Calculated properties

With r²SCAN, we obtain for CaRhF6 in R-3 a vibrational entropy S_vib at T = 50 K of 24.8 J/(mol K), a vibrational entropy S_vib at T = 100 K of 67.2 J/(mol K), a vibrational entropy S_vib at T = 200 K of 147.2 J/(mol K), a vibrational entropy S_vib at T = 298 K of 209.6 J/(mol K), a vibrational entropy S_vib at T = 600 K of 336.0 J/(mol K) and a vibrational entropy S_vib at T = 1000 K of 434.4 J/(mol K).
With r²SCAN, we obtain for monoclinic BaCa₄Ag₂ in P2₁/m a convex hull distance ΔE_hull of 47 meV/atom, a cohesive energy Ec of 2.45 eV per atom, a density of states at the Fermi level of 0.85 per eV per atom, a band-structure Sommerfeld coefficient γ_band of 14.07 mJ/(mol K²) and a theoretical density of 3.41 g/cm³.
Calculations on tetragonal Mn₂Rh in I4/mmm with r²SCAN, harmonic, at constant volume yield a molar heat capacity at constant volume at 298 K (harmonic, r²SCAN) of 69.9 J/(mol K).
Calculations on cubic Cs₂LiCdF₆ in Fm3̄m with r²SCAN yield a convex hull distance ΔE_hull of 54 meV/atom, a cohesive energy Ec of 3.49 eV per atom, a density of states at the Fermi level of 0.49 per eV per atom, a band-structure Sommerfeld coefficient γ_band of 11.4 mJ/(mol K²) and a theoretical density of 5.05 g/cm³.